Formula; Space group; Functional; Result
zinc-blende GaN; -; PBEsol+D3; "unit cell volume 93.62 Å³; number of atoms in the cell 8"
In2Al2P3Sb; R3m; LDA; "unit cell volume (hexagonal axes) 586.9 Å³; number of formula units Z 3"
In2AlP3; #156; PBEsol; unit cell volume (Z = 1) 142.0 Å³
Cu4In2SnSb; #6; r2SCAN; "unit cell volume 144.1 Å³; number of atoms in the cell 8; volume per atom 18.01 Å³"
Pb2Sn2HgS5; #8; HSE06; unit cell volume (Z = 2) 519.8 Å³
Y4CoCu3; #123; r2SCAN; unit cell volume (Z = 1) 164.0 Å³
defect chalcopyrite ZnGa2Se4; #82; LDA; "unit cell volume 318.4 Å³; number of formula units Z 2"
AlB3P4; #44; GFN1-xTB (tight binding); "unit cell volume 300.8 Å³; number of formula units Z 2"
WReS4; #187; PBE+rVV10L; unit cell volume (6 atoms) 108.6 Å³
Y4Ag4O9; #8; r2SCAN; "unit cell volume (34 atoms) 525.6 Å³; volume per atom 15.46 Å³"
Al2B4SbPAs4; #8; MACE-MPA-0 (machine-learned potential); "unit cell volume 404.6 Å³; number of atoms in the cell 24"
La5Pb3Se; #193; r2SCAN; "unit cell volume 591.7 Å³; number of atoms in the cell 18"
AgTlTe; #63; PBEsol; unit cell volume (12 atoms) 318.6 Å³
TaNb2; #227; PBEsol; "unit cell volume (24 atoms) 433.8 Å³; volume per atom 18.07 Å³"
Cs3MnBr5; I4/mcm; r2SCAN+U+rVV10; unit cell volume (36 atoms) 1383 Å³
LiSc3Pt4; P4/mmm; r2SCAN+rVV10; unit cell volume (Z = 1) 130.9 Å³
zinc-blende ZnS; F-43m; SCAN; "unit cell volume (Z = 4) 154.8 Å³; volume per atom 19.36 Å³"
IrGa; #62; r2SCAN; "unit cell volume 118.7 Å³; number of formula units Z 4"
YNiP; #194; HSE06; "unit cell volume 99.95 Å³; number of atoms in the cell 6"
Cs2VF2I4; #139; r2SCAN; unit cell volume (18 atoms) 733.1 Å³
AgHgF4; #127; r2SCAN; "unit cell volume (Z = 2) 167.6 Å³; volume per atom 13.97 Å³"
Ca2UO5; #14; HSEsol; "unit cell volume 453.4 Å³; number of formula units Z 4"
SrCaSeS; #160; r2SCAN+rVV10; unit cell volume (hexagonal axes, 12 atoms) 317.8 Å³
GeS2; I-42d; r2SCAN; "unit cell volume 290.7 Å³; number of formula units Z 4; volume per atom 24.23 Å³"